Calculations on PtPdTi in No. 62 with r2SCAN yield an ε_1 at 633 nm of 9.6 and an imaginary part of the relative permittivity at 633 nm of 26.
With r²SCAN+rVV10, we obtain for Pt2La4I3 in No. 164 an ε_1 at 633 nm of 1.5 and an imaginary part of the relative permittivity at 633 nm of 5.6.
With r2SCAN, we obtain for AlAg5Mg4 in No. 123 an ε_1 at 633 nm of -12 and an imaginary part of the relative permittivity at 633 nm of 26.
With r2SCAN, we obtain for dhcp Pr in No. 194 an ε_1 at 633 nm of -8.6 and an imaginary part of the relative permittivity at 633 nm of 22.
With r2SCAN, we obtain for Cu3Pd2La2 in No. 12 an ε_1 at 633 nm of -5.3 and an imaginary part of the relative permittivity at 633 nm of 15.
With r2SCAN, we obtain for Pt7MgGe2 in No. 139 an ε_1 at 633 nm of -5.1 and an imaginary part of the relative permittivity at 633 nm of 25.
Calculations on Ba2ZnAl7 in P-4m2 with r2SCAN yield an ε_1 at 633 nm of 4.6 and an imaginary part of the relative permittivity at 633 nm of 33.
Calculations on PtNi3Ge4 in No. 6 with r2SCAN yield an ε_1 at 633 nm of 2.6 and an imaginary part of the relative permittivity at 633 nm of 23.
Calculations on Bi2Pd3S2 in No. 199 with r2SCAN yield an ε_1 at 633 nm of -0.41 and an imaginary part of the relative permittivity at 633 nm of 17.
Calculations on IrMgLa in No. 62 with r2SCAN yield an ε_1 at 633 nm of 2.0 and an imaginary part of the relative permittivity at 633 nm of 20.
Calculations on Th2CH2 in No. 164 with r2SCAN yield an ε_1 at 633 nm of -1.3 and an imaginary part of the relative permittivity at 633 nm of 9.9.
Calculations on Bi2ZnPd9 in No. 123 with r2SCAN yield an ε_1 at 633 nm of -4.4 and an imaginary part of the relative permittivity at 633 nm of 37.